{"compound": "ZrBi/Si(110) interface", "method": "DFT (r2SCAN)", "interfacial energy [J/m^2]": 0.11}
{"compound": "Ca3PbH2", "space_group": "Cmcm, No. 63", "method": "r2SCAN + SOC", "remark": "The undoped crystal's own electrons and holes change the coefficient by 10 μV/K or more up to 10¹⁸ per cm³ at 300 K, up to 10¹⁹ at 600 K and up to 10²⁰ at 900 K, and the second set's often at heavier doping and lower temperature too. Those values, of which some even have their sign reversed, hang on the gap, and on giving electrons and holes the same relaxation time. r2SCAN usually makes a gap too narrow. HSE06 gives these bands a gap of 0.26 eV", "a-axis electrical conductivity per relaxation time σ/τ of the undoped material at 300 K [×10¹⁸ per Ω m s]": 0.082, "a-axis electrical conductivity per relaxation time σ/τ of the undoped material at 600 K [×10¹⁸ per Ω m s]": 0.78, "a-axis electrical conductivity per relaxation time σ/τ of the undoped material at 900 K [×10¹⁸ per Ω m s]": 1.9, "ratio of b-axis electrical conductivity to relaxation time at 300 K without doping [×10¹⁸ per Ω m s]": 0.030, "ratio of b-axis electrical conductivity to relaxation time at 600 K without doping [×10¹⁸ per Ω m s]": 0.36, "ratio of b-axis electrical conductivity to relaxation time at 900 K without doping [×10¹⁸ per Ω m s]": 1.2}
{"compound": "Ti3CuZn12", "space_group": "P4/mmm, No. 123", "method": "DFT (r2SCAN)", "shear modulus G [GPa]": 61.5, "tensile modulus [GPa]": 156, "Poisson's ratio": 0.27, "mass per unit volume [g cm⁻³]": 7.24, "bulk modulus (K) [GPa]": 113, "A^U": 0.50}
{"compound": "PtPb3Bi", "space_group": "P42/mnm", "method": "r2SCAN+rVV10", "single-crystal elastic constant C11 [GPa]": 74.7, "single-crystal elastic constant C12 [GPa]": 44.2, "single-crystal elastic constant C13 [GPa]": 48.7, "single-crystal elastic constant C33 [GPa]": 79.5, "single-crystal elastic constant C44 [GPa]": 23.7, "single-crystal elastic constant C66 [GPa]": 20.3}
{"compound": "KBr(100)/KHgF3(100) junction", "method": "r2SCAN+rVV10", "ideal work of separation (W_sep) [J/m^2]": 0.918, "shortest nearest-neighbor distance across the interface [Å]": 2.65, "interfacial dipole shift [eV]": 0.0904}
{"compound": "LiCl(100)/CsS(101) junction, coincidence cell 2", "method": "r2SCAN+rVV10", "ideal work of separation (W_sep) [J/m^2]": 0.146, "shortest nearest-neighbor distance across the interface [Å]": 3.50, "interfacial dipole shift [eV]": 0.650}
{"compound": "BaCa2Zn6", "space_group": "P6/mmm", "method": "DFT (r2SCAN)", "Ba 5d PDOS at EF (states/eV/Ba atom)": 0.96, "Ca 3d PDOS at EF (states/eV/Ca atom)": 0.61, "Zn 3d PDOS at EF (states/eV/Zn atom)": 0.005}
{"compound": "isoferroplatinum (FePt3)", "system": "+1.5% uniaxial strain along [110]", "method": "AM05", "remark": "not the ground state", "magnetic moment [μB per atom]": 1.1, "measured": "unstrained FePt3 (disordered fcc, Fm-3m): saturation moment per atom = 1 μB (disordered by cold working, low temperature)"}
{"compound": "Ag4Au3Zn", "space_group": "C2/m, No. 12", "method": "DFT (r2SCAN)", "real permittivity ε′ at 633 nm": -18, "imaginary part of the dielectric constant at a wavelength of 633 nm": 5.5}
{"compound": "Ca2MnI6", "space_group": "P-31m, No. 162", "method": "rev-vdW-DF2", "magnetic moment [μB per atom]": 0.6}
{"compound": "Cu3SnBr2F6", "space_group": "C2/m, No. 12", "method": "r2SCAN+U", "net spin magnetisation including spin-orbit coupling [μB per formula unit]": 0.99}
{"compound": "BiSc3S6", "space_group": "P21/m, No. 11", "system": "free carriers (electrons)", "method": "HSE06 + SOC", "maximum S²σ/τ at 300 K [×10¹⁰ W/(m K² s)]": 4.2, "maximum S²σ/τ at 600 K [×10¹⁰ W/(m K² s)]": 6.5, "maximum S²σ/τ at 900 K [×10¹⁰ W/(m K² s)]": 7.2}
{"compound": "MgNi", "space_group": "P63/mmc", "method": "DFT (r2SCAN)", "width of the hyperbolic region [eV]": 0.00, "average interband ε₂ between 800 and 2500 nm": 38}
{"compound": "smithite (AgAsS2)", "space_group": "C2/c", "system": "(001) surface", "method": "DFT (r2SCAN)", "surface ionization potential [eV]": 5.4}
{"compound": "Cd3ZnTe4", "space_group": "R3m, No. 160", "method": "PET-MAD-S 1.6+D3(BJ) (machine-learned potential)", "atomic volume [Å³/atom]": 33}
{"compound": "Ga8Al", "space_group": "P-1, No. 2", "method": "DFT (r2SCAN)", "main component Vzz of the EFG tensor at Al [×10²¹ V/m²]": -2.44, "quadrupole asymmetry parameter for aluminum": 0.28, "magnitude of e²qQ/h at the Al site [MHz]": 8.66, "position of the highest-frequency peak in the aluminum NQR spectrum [MHz]": 2.56}
{"compound": "SmOsSi3", "space_group": "I4mm", "method": "DFT (r2SCAN)", "single-crystal elastic constant C11 [GPa]": 213, "single-crystal elastic constant C12 [GPa]": 77.0, "single-crystal elastic constant C13 [GPa]": 94.1, "single-crystal elastic constant C33 [GPa]": 238, "single-crystal elastic constant C44 [GPa]": 67.3, "single-crystal elastic constant C66 [GPa]": 66.7}
{"compound": "Ti4InSb", "space_group": "C2/m, No. 12", "method": "DFT (r2SCAN)", "calculated Eg^SOC [eV]": 0.00}
{"compound": "CdAl3(BO3)4", "space_group": "R32, No. 155", "method": "DFT (r2SCAN)", "plasma frequency [eV]": 0.62, "root-mean-square Fermi velocity [×10⁵ m/s]": 1.17, "product of electrical resistivity ρ and carrier mean free path λ [×10⁻¹⁶ Ω m²]": 160, "lowest free-carrier plasma energy [eV]": 0.24, "maximum Drude plasma frequency [eV]": 0.74, "ρ × λ (best axis) [×10⁻¹⁶ Ω m²]": 115}
{"compound": "VPd4Al", "space_group": "P4/mmm, No. 123", "method": "DFT (r2SCAN)", "d ln μ/d ln V of the magnetic moment μ": 1.56, "bulk modulus (K) [GPa]": 168}
{"compound": "LaIr4Ge2", "space_group": "P42/mnm, No. 136", "method": "DFT (r2SCAN)", "main component Vzz of the EFG tensor at La [×10²¹ V/m²]": -7.43, "quadrupole asymmetry parameter for lanthanum": 0.10, "magnitude of e²qQ/h at the La site [MHz]": 37.0, "position of the highest-frequency peak in the lanthanum NQR spectrum [MHz]": 7.92, "main component Vzz of the EFG tensor at Ge [×10²¹ V/m²]": 5.05, "quadrupole asymmetry parameter for germanium": 0.05}
{"compound": "(101) Mg2Pt surface", "space_group": "I4/mcm, No. 140", "system": "18.9 Å film", "method": "HSE12s", "remark": "doubtful: it includes the strain energy of another functional's geometry", "surface energy [J/m^2]": 1.2}
{"compound": "CrB2O6", "space_group": "P21, No. 4", "method": "hybrid DFT (HSE06)", "calculated minimum direct energy gap [eV]": 3.99}
{"compound": "CsTe4Se2", "space_group": "P1, No. 1", "method": "hybrid DFT (HSE06)", "calculated minimum direct energy gap [eV]": 1.37}
{"compound": "VPd3", "space_group": "Pm-3m, No. 221", "system": "at 300 K", "method": "DFT (r2SCAN)", "remark": "metallic, and in good metals electrons carry most of the heat; the lattice part leaves out scattering by electrons, so may be too high", "carrier thermal conductivity LσT at 300 K calculated with PBEsol [W/(m K)]": 22, "lattice heat conductivity [W/(m K)]": 5.4, "phonon thermal conductivity of the isotopically pure crystal [W/(m K)]": 5.5, "polycrystalline lattice thermal conductivity (100 nm grain size) [W/(m K)]": 4.5, "lattice thermal diffusivity (D_lat) [mm²/s]": 2.0, "constant-volume volumetric heat capacity ρc_v [MJ/(m³ K)]": 2.72, "specific-heat-weighted anharmonic phonon linewidth in percent of frequency": 1.7}
{"compound": "Y2PtSe", "space_group": "Cmcm, No. 63", "method": "DFT (r2SCAN)", "phonon mean free path at 50% cumulative lattice thermal conductivity at 300 K (BTE, r2SCAN) [nm]": 14.2, "Γ_4ph/Γ_total of heat-carrying phonons at 300 K (r2SCAN, BTE) [%]": 9.4}
{"compound": "SrGa2", "space_group": "I41/amd", "method": "HSEsol", "calculated bandgap [eV]": 0.0}
{"compound": "ZrTiB4", "space_group": "Immm, No. 71", "method": "DFT (r2SCAN)", "first-neighbor distance r(B–B) [Å]": 1.79, "nearest-neighbour Ti–B distance [Å]": 2.46, "nearest-neighbour Zr–B distance [Å]": 2.46}
{"compound": "MnIr5", "space_group": "Cm, No. 8", "method": "DFT (r2SCAN)", "Mn 3d PDOS at EF (states/eV/Mn atom)": 0.55, "Ir 5d PDOS at EF (states/eV/Ir atom)": 0.96}
{"compound": "Cs3KIn2Cl6", "space_group": "C2/m, No. 12", "method": "r2SCAN+rVV10 shifted to the HSE06 gap", "long-wavelength refractive index": 1.77, "ion-clamped dielectric constant": 3.14, "index of refraction n for 589 nm light": 1.82, "birefringence Δn at long wavelengths": 0.006, "birefringence Δn at 589 nm": 0.001, "Abbe value": 21}
{"compound": "LuOF", "space_group": "R-3m, No. 166", "system": "on the lattice of DyOF", "method": "DFT-PBEsol", "bulk modulus [GPa]": 109}
{"compound": "Ag2Cr3NbS8", "space_group": "P2/m, No. 10", "method": "DFT (r2SCAN)", "b-axis electron effective mass [m_e]": 0.35, "effective electron mass at 5° to the c direction [m_e]": 7.7, "electron mass in a direction 5° away from the perpendicular to the b–c plane [m_e]": 18}